Computed values

Fe₄Rh₃Ru (Im3̄m, No. 229), double counting: fixed, kelvin: 600; PBEsol+DMFT at 600 K with a fixed double counting; share of the density of states projected onto magnetic ions at the poorer gap edge in dynamical mean-field theory (0 if there is no gap or a wide band sets it): 0.0 %